DFT results

C2/m CuAl(10-1) deposited on P63mc AlN(10-10); r2SCAN+rVV10 (remark: this method failed a lab check: work of separation); work of separation 1.99 J m-2
SrAg2SiSe2S2 [C2], electrons; HSE06 + spin-orbit coupling; maximum PF/τ at 300 K 2.1 ×10¹⁰ W/(m K² s); maximum PF/τ at 600 K 7.4 ×10¹⁰ W/(m K² s); maximum PF/τ at 900 K 16 ×10¹⁰ W/(m K² s)
C9H6O4 [P21/c]; r2SCAN+rVV10; me* (DOS) 8.3 m₀; NC (300 K) 6e+20 cm⁻³; energy offset of the second conduction band from the first 0.00 eV; hole mass 6.8 m₀; valence-band density-of-states effective mass 10 m₀; hole effective density of states (Nv) at 300 K 8.1e+20 cm⁻³
intermetallic MnNiAl2 [P4/mmm]; DFT-r2SCAN; wavelength of the reflectance dip 630 nm; reflectivity at the dip 41 %
calcium lanthanum telluride (CaLa3Te4) [Pm-3m]; r2SCAN+rVV10; formation energy from the elements -1.84 eV/atom
amorphous Hf0.39Al0.32Zr0.29O1.84; r2SCAN+rVV10 (remark: a learned potential made the glass; this method failed its lab check; its conductivities tend to be low); Allen–Feldman thermal conductivity κAF at T = 100 K 0.406 W/m-K; Allen–Feldman thermal conductivity κAF at T = 150 K 0.593 W/m-K; Allen–Feldman thermal conductivity κAF at T = 200 K 0.739 W/m-K; Allen–Feldman thermal conductivity κAF at T = 250 K 0.847 W/m-K; Allen–Feldman thermal conductivity κAF at T = 400 K 1.03 W/m-K; Allen–Feldman thermal conductivity κAF at T = 500 K 1.08 W/m-K
intermetallic Ba3PdIn2 [C2/c]; DFT-r2SCAN; minimum Pd–In interatomic distance 2.77 angstrom; minimum Ba–Pd interatomic distance 3.22 angstrom
erbium cobalt germanide (ErCoGe) [Pnma]; DFT-r2SCAN; C11 191 GPa; C12 41.5 GPa; C13 61.5 GPa; C22 212 GPa; C23 77.3 GPa; C33 147 GPa
MoGe2 [P6222], (0001) surface, 9.0 Å film; TM; WF 4.31 eV
intermetallic Zr3Fe2CoSn3 [P-62m]; DFT-r2SCAN; max. atomic moment 2.21 μB; saturation magnetization 0.00 T; absolute DOS spin polarization at EF 0.00 %; energetic preference for ferromagnetism over the lowest-lying alternative ordering -26 meV per magnetic atom
Ba2MgSi2O7 [C2/c], T/K = 600; DFT-r2SCAN; 50% thermal conductivity accumulation frequency at 100 nm grain size 63 cm-1; 90% thermal conductivity accumulation frequency at 100 nm grain size 486 cm-1
Hf2ZnAl2 [C2/m]; DFT-r2SCAN; principal EFG component Vzz at the Zn site 3.29 ×10²¹ V/m²; zinc electric field gradient (EFG) asymmetry parameter 0.29; magnitude of CQ(Zn) 9.71 MHz; highest ν_NQR(Zn) 2.87 MHz
intermetallic Sc3Pt2Zn [P-3m1]; DFT-r2SCAN; DOS at EF 0.55 per eV per atom
Rb2NaAsO4 [P21/m]; r2SCAN shifted to the HSE06 gap; static refractive index n(0) 1.61; high-frequency dielectric constant ε∞ 2.59; n(589 nm) 1.63; optical anisotropy Δn in the long-wavelength limit 0.014; birefringence at 589 nm 0.015; Abbe number 55
intermetallic Mg2TiGa [P4/mmm]; DFT-r2SCAN; Re εr at 633 nm wavelength 3.8; ε2 at 633 nm 26
intermetallic ScMg5In2 [Amm2]; DFT-r2SCAN; ε″ (interband, 3 eV) 14; ε″ (interband, 5 eV) 2.5